Calculated properties

PBE run on Eu2STe (P4/mmm) finished: volume of the conventional unit cell = 120.5 Å³, number of formula units Z = 1